Calculated properties

Formula & Space group & Method & Cell volume [Å³] & Number of formula units Z \\
\hline
orthorhombic Co2 Rh1 Ru1 & Cmmm & PET-OMat-S (machine-learned potential) & 98.57 & 2 \\